Compound, Space group, Case, Functional, Result
PdCuS2, "C2/m, No. 12", temperature: 300, Boltzmann equation in r2SCAN, average frequency-normalised phonon broadening at 300 K at the r2SCAN level 8.8 %
Mn4La2BaAs4O2, "I4/mmm, No. 139", temperature: 300, Boltzmann equation in r2SCAN, "average frequency-normalised phonon broadening at 300 K at the r2SCAN level 1.1 %; off-diagonal fraction κOD/κL at 300 K (BTE, r2SCAN) 2.15 %"